Simulation summary

| compound | space group | case | theory | remark | result |
|---|---|---|---|---|---|
| MgO(100)/PbSe(100) heterostructure | - | - | r²SCAN+rVV10 with HSE06 band edges | - | valence offset (film less substrate) -1.87 eV; conduction offset (film less substrate) 4.51 eV |
| Mg5Y (10-10) surface | #155 | 6.4 Å thick film | mTASK | - | work function 3.40 eV |
| NbW3 | #225 | - | r2SCAN | - | surface energy of the lowest termination of the easiest face 2.48 J/m²; work function of the lowest termination of the easiest face 4.58 eV |
| HfAu2In | Fm-3m | - | PBEsol | doubtful | mean Fermi velocity 7.954 10⁵ m/s |